DFT results

* MgAl2As2Te2 (P-3m1): r2SCAN+rVV10 As EFG V_zz 20.42 10²¹ V/m², arsenic quadrupole asymmetry parameter 0.00, ν_NQR(⁷⁵As) 76.78 MHz, arsenic-75 nuclear quadrupole coupling 153.55 MHz
* TiAgAl₂ intermetallic (I4̄m2): PBE formation enthalpy -0.2 eV per atom
* Be₄Si₂O₇(OH)₂·H₂O (Imm2): r2SCAN+rVV10 mean atomic volume 8 A^3/atom
* Ni₃Ga intermetallic (Pm3̄m): PBE ρ 8.86 g/cm³, energy above the lowest-energy combination of other phases -21 meV/atom, atomisation energy per atom 4.51 eV per atom, DOS at E_F 0.82 per eV per atom